Calculated properties

compound	symmetry	case	functional	remark	result
Ca₈AuTa₁₅O₄₈	P1, No. 1	-	r2SCANh	-	calculated band-gap energy (incl. SOC) 2.98 eV; D_calc 7.22 g/cm3; energy relative to competing phases 101 meV per atom
BiCdO2Br	I4mm	-	r2SCAN+rVV10	-	D_calc 7.68 g/cm3; energy relative to competing phases 45 meV per atom; atomisation energy per atom 3.48 eV atom⁻¹
Li₂CdGeSe₂Te₂	Fmm2, No. 42	-	DFT-PBEsol	without LO-TO splitting	highest-frequency Γ mode without LO–TO splitting 385 cm-1
Na₂Fe₂Br₇	P1, No. 1	-	r2SCAN+U+rVV10	-	energy above the convex hull 77 meV per atom; D_calc 3.57 g/cm3
TiFe4Zn	F-43m	-	DFT-r2SCAN	-	spontaneous magnetization 1.15 T; spin polarization at the Fermi level -69 %
alpha-Gd₂NCl₃	-	-	r2SCAN and HSE06	-	frequency of the strongest IR mode 400 cm-1; integrated intensity of the strongest infrared absorption band 1532 km/mol; infrared intensity sum 3599 km/mol; highest polar longitudinal optical phonon frequency 579 cm-1
YPtP	P6̄m2, No. 187	-	DFT-r2SCAN	-	formation energy -1.52 eV atom⁻¹
Y4ZrSb5	I4/m	-	r2SCAN+rVV10	-	ratio of absorption cross-section to particle volume for a small sphere suspended in water at wavelengths of 400 to 700 nm 13 μm²/μm³; ratio of absorption cross-section to particle volume for a small sphere suspended in water at wavelengths of 700 to 1350 nm 5.9 μm²/μm³
Li₂B₃O₄F₃	P2₁2₁2₁, No. 19	-	DFT-r2SCAN	-	Bader partial charge averaged over Li sites 0.91 e; Bader partial charge averaged over B sites 2.46 e; Bader partial charge averaged over O sites -1.65 e; Bader partial charge averaged over F sites -0.87 e
Sr2CaIn2Sb4	C2/m	-	r2SCAN+rVV10	-	modulus of elasticity in shear 16.3 GPa; Young's modulus of elasticity 42.6 GPa; Poisson's ratio ν 0.31; D_calc 5.37 g/cm3; B 36.0 GPa; A^U 0.35
Tl₂HfI₅Br	I4mm, No. 107	-	r2SCAN+rVV10	-	calculated energy band gap 2.06 eV
YScRhCu	F-43m	-	DFT-r2SCAN	-	electronic DOS at the Fermi energy 0.61 per eV per atom
Sc₂Co₁₂Si₇	P6̄, No. 174	-	DFT-r2SCAN	-	D_calc 6.62 g/cm3; energy relative to competing phases 14 meV per atom; atomisation energy per atom 5.11 eV atom⁻¹; electronic density of states at the Fermi level N(EF) 0.57 per eV per atom
La₃Cu₃Sb₄	I4̄3d, No. 220	substitutional Mg impurity at the La site	DFT-HSE06	-	ε(0/1−) − Ev 0.02 eV; Ec − ε(0/1−) 0.51 eV
PbZn₂O₃	Immm, No. 71	-	DFT-HSE06	-	calculated energy band gap 2.75 eV
LiGaSiO₄	R3, No. 146	-	DFT-r2SCAN	-	effective mass of electrons 0.49 mₑ
CsRb2SbF6	R3	-	HSE06+BSE	-	binding energy of the lowest Q = 0 exciton 1.814 eV; E_opt (first bright exciton) 3.959 eV; refractive index n at 589 nm with electron-hole interaction 1.648
Pd₈AgGa₂	C2/m, No. 12	-	DFT-r2SCAN	-	modulus of elasticity in shear 42.6 GPa; Young's modulus of elasticity 117 GPa; Poisson's ratio ν 0.38; D_calc 11.1 g/cm3; B 159 GPa; A^U 1.5
AuSCl	P1̄, No. 2	-	r2SCAN+D3(BJ)	without LO-TO splitting	highest-frequency Γ mode without LO–TO splitting 445 cm-1
Cs₂CuFe₃F₁₂	P1̄, No. 2	-	r2SCAN+U	-	cesium electric field gradient (Vzz) -3.62 ×10²¹ V/m²; η of the EFG at Cs 0.46; modulus of the cesium nuclear quadrupole coupling e²Qq/h 0.300 MHz; maximum cesium nuclear quadrupole resonance (NQR) frequency 0.063 MHz; copper electric field gradient (Vzz) -21.8 ×10²¹ V/m²; η of the EFG at Cu 0.72
B-type Sc2O3	C2/m	Al on Sc's site, site 4i at 0.47 0 0.18	r2SCAN with HSE06 band edges	-	luminescence band width at 300 K for capture of an electron by the defect with charge +1 0.71 eV
La₃Ga₂Sn₃	Cmcm, No. 63	(001) facet, top layer half a plane of Ga, then LaSn₃	DFT-r2SCAN	-	work function Φ 3.98 eV
In₆IrO₁₂	R3̄, No. 148	-	r2SCAN+rVV10	-	modulus of elasticity in shear 64 GPa; Young's modulus of elasticity 171 GPa
K₂PdS₈O₂₆	P1̄, No. 2	-	DFT-r2SCAN	-	electron effective mass along [010] 43 mₑ
SrIn₂PaCl₈	Pmmm, No. 47	-	DFT-HSE06	-	calculated energy band gap 2.64 eV
BaMg2Au2Ga2	R-3m	-	DFT-r2SCAN	-	barium electric field gradient (Vzz) -6.33 ×10²¹ V/m²; η of the EFG at Ba 0.00; modulus of the barium nuclear quadrupole coupling e²Qq/h 36.1 MHz; maximum barium nuclear quadrupole resonance (NQR) frequency 18.1 MHz; magnesium electric field gradient (Vzz) 0.32 ×10²¹ V/m²; η of the EFG at Mg 0.00
scandium orthoaluminate (ScAlO₃)	P2₁/m, No. 11	at 300 kelvin	DFT-r2SCAN	-	grain-interior phonon thermal conductivity parallel to a at 100 nm grain size 13 W m⁻¹ K⁻¹; phonon thermal conductivity in the b direction inside one 100 nm grain 20 W m⁻¹ K⁻¹; grain-interior phonon thermal conductivity parallel to c at 100 nm grain size 12 W m⁻¹ K⁻¹
Hf₃TaN₄	Pmm2, No. 25	uniaxially strained by +0.75% along [100]	DFT-r2SCAN	-	ρ(300 K) 25.0 micro-ohm cm
HfTi	Cmcm	-	DFT-r2SCAN	-	unscreened plasma energy of the conduction electrons 3.22 eV; minimum unscreened plasma energy over polarizations 3.06 eV; position of the lowest plasmon resonance 16.71 eV; localised surface plasmon Q factor (−ε1/ε2) for 633 nm light 0.11; solar-weighted absorptance of an optically thick sample 40 %; VLT (10 nm film) 19 %
CoInTaSe₃	P2₁/m, No. 11	-	DFT-r2SCAN	-	ρλ along the worst axis 275 ×10⁻¹⁶ Ω m²; spin polarization of the current 7 %
beryllium substituted for germanium or silicon at the interface of Si₀.₅Ge₀.₅ grown on Si(110)	-	incorporated dose: 1.19x10^14 at/cm2	DFT-HSE06	the alloy is an ordered stand-in	site energy w.r.t. the main interface site (substitutional, bulk-like Si) 0.64 eV; solute energy relative to the main interface site (substituted for Si, second atomic layer on the Si₀.₅Ge₀.₅ side) 0.00 eV; solute energy relative to the main interface site (substituted for Ge, second atomic layer on the Si₀.₅Ge₀.₅ side) 0.06 eV; E(Si site, bulk Si₀.₅Ge₀.₅) − E(main interface site) -0.08 eV
Sr3TeSe2	Immm	electrons	r2SCAN with spin–orbit coupling	-	thermoelectric power (TEP) at 900 K with doping of 1e+18 per cubic centimetre -630 uV/K; thermoelectric power (TEP) at 900 K with doping of 1e+19 per cubic centimetre -432 uV/K; thermoelectric power (TEP) at 900 K with doping of 1e+20 per cubic centimetre -239 uV/K; thermoelectric power (TEP) at 900 K with doping of 1e+21 per cubic centimetre -84 uV/K